[r²SCAN] Ca2SeTe (space group P-6m2): entropy at 298.15 K = 158.76 J/(mol K)
[r²SCAN] AuPd9Mg2 (space group P4/mmm): E_hull = 17 meV per atom, E_coh = 3.98 eV per atom, DOS at the Fermi level = 0.89 per eV per atom, unrenormalised electronic heat capacity coefficient = 25.1 mJ/(mol K²), mass density = 10.9 g cm⁻³, formation enthalpy with spin-orbit coupling = -0.339 eV per atom
[PBEsol+DMFT] CuPdV3 (space group I4mm), (110) slab, 6.4 Å film: electronic specific heat coefficient = 18.330 mJ/(mol K²)
[PBEsol+DMFT] VWS3Se (space group P3m1), +1% biaxial strain in the (0001) plane: electronic specific heat coefficient = 13.020 mJ/(mol K²)
[PBEsol+DMFT] Hf3Co4Al (space group R-3m), on the lattice of Hf3Ru4Al: electronic specific heat coefficient = 48.384 mJ/(mol K²)
[r²SCAN] Ru2Rh3Pt2 (space group C2/m): E_hull = 37 meV per atom, E_coh = 5.76 eV per atom, DOS at the Fermi level = 1.14 per eV per atom, unrenormalised electronic heat capacity coefficient = 18.76 mJ/(mol K²), mass density = 15.18 g cm⁻³, formation enthalpy with spin-orbit coupling = -0.007 eV per atom
[r²SCAN] Mn2CeGe2 (space group I4/mmm): E_hull = 0.0 meV per atom, E_coh = 4.24 eV per atom, DOS at the Fermi level = 0.43 per eV per atom, unrenormalised electronic heat capacity coefficient = 5.10 mJ/(mol K²), mass density = 6.90 g cm⁻³
[r²SCAN+rVV10] Sr2Ag2SbP (space group P-6m2): E_hull = 41 meV per atom, E_coh = 3.60 eV per atom, DOS at the Fermi level = 0.004 per eV per atom, unrenormalised electronic heat capacity coefficient = 0.054 mJ/(mol K²), mass density = 5.88 g cm⁻³, formation enthalpy with spin-orbit coupling = -0.840 eV per atom
[r²SCAN, harmonic] ScNiB2 (space group Pnma): edge wavenumber ratio ν_high/ν_low for the first gap in the r2SCAN lattice vibration spectrum (1 in the absence of a gap) = 1.44, r2SCAN ZPE = 75.3 meV per atom, r2SCAN phonon entropy S_ph(298 K) = 65.6 J/(mol K)
[r²SCAN+rVV10] Ba2RhCuSb2 (space group P-6m2): E_hull = 83 meV per atom, E_coh = 4.14 eV per atom, DOS at the Fermi level = 0.72 per eV per atom, unrenormalised electronic heat capacity coefficient = 10.14 mJ/(mol K²), mass density = 6.58 g cm⁻³, formation enthalpy with spin-orbit coupling = -0.807 eV per atom
[r²SCAN] ordered AgGa1.5Al1.5 (space group C2/m): E_hull = 145 meV per atom, E_coh = 3.01 eV per atom, DOS at the Fermi level = 0.32 per eV per atom, unrenormalised electronic heat capacity coefficient = 3.00 mJ/(mol K²), mass density = 6.04 g cm⁻³
[PBEsol+DMFT] Sn2GaNiO6 (space group R3): electronic specific heat coefficient = 7.35 mJ/(mol K²)
[r²SCAN] Cu5Pd4B (space group C2/m): E_hull = 65 meV per atom, E_coh = 4.31 eV per atom, DOS at the Fermi level = 0.30 per eV per atom, unrenormalised electronic heat capacity coefficient = 7.0 mJ/(mol K²), mass density = 9.85 g cm⁻³
[r²SCAN] Ru4Si3 (space group Pnma): E_hull = 11 meV per atom, E_coh = 6.15 eV per atom, DOS at the Fermi level = 0.39 per eV per atom, unrenormalised electronic heat capacity coefficient = 6.44 mJ/(mol K²), mass density = 9.13 g cm⁻³
[PBEsol+DMFT] Mn3CoFe2 (space group P2/m), at 8 GPa: electronic specific heat coefficient = 35.520 mJ/(mol K²)
[r²SCAN] Ga5CrY (space group P4/mmm): E_hull = 54 meV per atom, E_coh = 3.45 eV per atom, DOS at the Fermi level = 0.35 per eV per atom, unrenormalised electronic heat capacity coefficient = 5.74 mJ/(mol K²), mass density = 6.33 g cm⁻³
[r²SCAN] Eu2SmLiO4 (space group Pnma): E_hull = 18 meV per atom, DOS at the Fermi level = 0.15 per eV per atom, unrenormalised electronic heat capacity coefficient = 2.80 mJ/(mol K²), mass density = 7.66 g cm⁻³, total magnetization excluding the 4f moments of samarium = 14 μB per formula unit
[r²SCAN+rVV10] amorphous (Nb2O5)0.46(TiO2)0.54 (remark: a learned potential made the glass): phonon entropy S_ph (T = 300 K) = 2.25 k_B per atom, ZPE = 72.8 meV per atom
[r²SCAN+rVV10] Y4CTe3 (space group Cmmm): E_hull = 33 meV per atom, E_coh = 5.40 eV per atom, DOS at the Fermi level = 0.32 per eV per atom, unrenormalised electronic heat capacity coefficient = 6.08 mJ/(mol K²), mass density = 6.00 g cm⁻³, formation enthalpy with spin-orbit coupling = -1.317 eV per atom
[r²SCAN+rVV10] amorphous Si0.52La0.29Zr0.19O1.026N0.553 (remark: a learned potential made the glass): phonon entropy S_ph (T = 300 K) = 2.08 k_B per atom, ZPE = 84.7 meV per atom
[harmonic phonons (r²SCAN+U, with PBEsol+U's Born charges)] BiNiO3 (space group P-1), element: O: high-to-low edge ratio of the lowest vibrational band gap in r2SCAN with a Hubbard U correction (1 if no gap exists) = 1, zero-point vibrational energy (ZPVE) calculated with r2SCAN+U = 56.9 meV per atom, S_vib (298 K, r2SCAN+U) = 110.5 J/(mol K), C_V at 298 K (harmonic, r²SCAN+U) = 101.5 J/(mol K), average phonon frequency of O (r2SCAN+U) = 395 1/cm, average force constant of oxygen (r²SCAN+U) = 160 N/m
[PBEsol+DMFT] NiPd2O4 (space group Cmmm): electronic specific heat coefficient = 42.189 mJ/(mol K²)
[PBEsol+DMFT] CoFeTe4 (space group P2/m), 2D form, 1 layer: electronic specific heat coefficient = 43.506 mJ/(mol K²)
[r²SCAN] Sc2ON (space group C2/c): E_hull = 0.0 meV per atom, E_coh = 6.69 eV per atom, DOS at the Fermi level = 0.25 per eV per atom, unrenormalised electronic heat capacity coefficient = 2.36 mJ/(mol K²), mass density = 4.46 g cm⁻³
[r²SCAN] Ti6GeSi2 (space group P-62m): E_hull = 25 meV per atom, E_coh = 5.28 eV per atom, DOS at the Fermi level = 0.57 per eV per atom, unrenormalised electronic heat capacity coefficient = 12.06 mJ/(mol K²), mass density = 4.84 g cm⁻³
[r²SCAN] Al7Cu16Yb6 (space group Fm-3m): E_hull = 0.0 meV per atom, E_coh = 3.76 eV per atom, DOS at the Fermi level = 1.00 per eV per atom, unrenormalised electronic heat capacity coefficient = 68.7 mJ/(mol K²), mass density = 8.17 g cm⁻³, formation enthalpy with spin-orbit coupling = -0.345 eV per atom
[r²SCAN] Hf2CN (space group P4/mmm): E_hull = 12 meV per atom, E_coh = 7.84 eV per atom, DOS at the Fermi level = 0.21 per eV per atom, unrenormalised electronic heat capacity coefficient = 1.96 mJ/(mol K²), mass density = 13.22 g cm⁻³, formation enthalpy with spin-orbit coupling = -1.553 eV per atom
[r²SCAN+rVV10] CrTeSe (space group P3m1): E_hull = 75 meV per atom, E_coh = 3.50 eV per atom, DOS at the Fermi level = 0.43 per eV per atom, unrenormalised electronic heat capacity coefficient = 3.00 mJ/(mol K²), mass density = 6.14 g cm⁻³, formation enthalpy with spin-orbit coupling = -0.518 eV per atom
[r²SCAN+U, harmonic] VSbO5 (space group C2/c): high-to-low edge ratio of the lowest vibrational band gap in r2SCAN with a Hubbard U correction (1 if no gap exists) = 1.4, zero-point vibrational energy (ZPVE) calculated with r2SCAN+U = 77.3 meV per atom, S_vib (298 K, r2SCAN+U) = 128.8 J/(mol K)
[PBEsol+DMFT] AuMo2C (space group P63/mmc), on the lattice of Nb2AuC: electronic specific heat coefficient = 7.496 mJ/(mol K²)
[r²SCAN] PtCu2Y2SrBa2O10 (space group C2/m): constant-volume heat capacity (Cv, 50 K) = 74 J/(mol K), constant-volume heat capacity (Cv, 100 K) = 178 J/(mol K), constant-volume heat capacity (Cv, 200 K) = 310 J/(mol K), constant-volume heat capacity (Cv, 298 K) = 371 J/(mol K), constant-volume heat capacity (Cv, 600 K) = 427 J/(mol K), constant-volume heat capacity (Cv, 1000 K) = 441 J/(mol K)
[r²SCAN+rVV10] VCoSe2 (space group P-4m2): E_hull = 134 meV per atom, E_coh = 4.41 eV per atom, DOS at the Fermi level = 0.41 per eV per atom, unrenormalised electronic heat capacity coefficient = 3.84 mJ/(mol K²), mass density = 5.47 g cm⁻³